Simulation summary

Task: estimate the GGA-PBEsol result for a neutral Ti vacancy in TiMoPd2Si4 in P4/mmm (32-atom cell, from the pure elements).
Answer: formation enthalpy 2.06 eV

Task: estimate the r2SCAN, against HSE06's band edges result for the point defect H(i) in OsZn2H6 in P2_1/c.
Answer: donor level below the CBM 0.88 eV, acceptor level of interstitial hydrogen above the valence-band maximum 2.10 eV and min(E_T − E_V, E_C − E_T) for the deepest defect level 0.88 eV

Task: estimate the rev-vdW-DF2 result for La2PtI2 in R-3m.
Answer: magnetic moment 0.00 μB per atom

Q: What does GGA-PBEsol give for Li7Zn5Ge3 in P-43m?
A: The crystal density is 4.52 g/cm^3 and the N(E_F) is 0.16 per eV per atom.